DFT results

Compound  Space group  Functional  Remark  Result
Cu2TlTe2  I4/mmm  revPBE  -  conventional cell volume 269.3 Å³; number of formula units Z 2
orthorhombic LiCrF4  Cmmm, no. 65  r²SCAN  -  unit cell volume (12 atoms) 126.7 Å³; volume per atom 10.56 Å³
tetragonal NiTh4N4  P4/nmm, no. 129  r²SCAN  -  conventional cell volume (18 atoms) 299.7 Å³; volume per atom 16.65 Å³
trigonal CdHgTe2  P3m1, no. 156  Stillinger-Weber (force field)  -  cell volume V 406.1 Å³; number of formula units Z 3
hexagonal silver(I) chloride  P63mc, no. 186  PBE  -  unit cell volume (Z = 2) 110.5 Å³
rhombohedral Pb5O8  R-3m, no. 166  HSE06  -  unit cell volume (hexagonal axes, Z = 3) 773.8 Å³; volume per atom 19.84 Å³
trigonal CrNbWN3  P3m1, no. 156  r2SCAN+rVV10  not the ground state; doubtful  unit cell volume 58.26 Å³; number of atoms in the cell 6
tetragonal Mg4Ga4PN3  I4mm, no. 107  BEEF-vdW  -  cell volume 362.2 Å³; number of formula units Z 2; volume per atom 15.09 Å³
rhombohedral AuVC2O6  R-3, no. 148  PET-OMat-S (machine-learned potential)  -  unit-cell volume (hexagonal axes, 30 atoms) 346.8 Å³
tetragonal CsTl2NbTe4  I-42m, no. 121  MACE-MPA-0 (machine-learned potential)  -  unit-cell volume (16 atoms) 666.8 Å³; volume per atom 41.68 Å³
InGa3S4  Pm  PBEsol  -  unit cell volume 166.0 Å³; number of formula units Z 1
NbRhSb  Pnma  r²SCAN  -  volume of the conventional unit cell (12 atoms) 213.6 Å³
hexagonal Ca2Cu2SbAs  P-6m2, no. 187  r²SCAN  -  volume of the unit cell 129.9 Å³; number of formula units Z 1
monoclinic InGaAlP3  Cm, no. 8  HSE06  -  unit-cell volume (12 atoms) 264.6 Å³
NbV5In2  I4/mmm  HISS  -  volume of the conventional unit cell (Z = 2) 247.5 Å³
rhombohedral Nb2CSb  R-3m, no. 166  LAK  -  unit-cell volume (hexagonal axes) 203.1 Å³; number of atoms in the cell 12; volume per atom 16.92 Å³
Li2PtH6  Fm-3m  vdW-DF-C09  -  unit-cell volume (36 atoms) 291.0 Å³
cubic In7GaP8  F-43m, no. 216  r2SCAN+rVV10  -  conventional cell volume 1586 Å³; number of formula units Z 4
orthorhombic ScTa3Re2  Imm2, no. 44  PBE  -  unit cell volume (Z = 2) 218.5 Å³
zircon-type calcium chromate  -  TPSS  -  unit cell volume 338.3 Å³; number of atoms in the cell 24
trigonal NdCu3S3  P-31m, no. 162  HSE06  -  volume of the unit cell 261.0 Å³; number of formula units Z 2; volume per atom 18.64 Å³
monoclinic HgBi2F8  C2/m, no. 12  PBEsol  -  unit cell volume (Z = 2) 338.7 Å³; volume per atom 15.39 Å³
Al2B2P3As  P3m1  HSE06  -  unit cell volume 130.7 Å³; number of formula units Z 1
trigonal B6As5N  P31m, no. 157  r²SCAN  -  cell volume (Z = 1) 146.1 Å³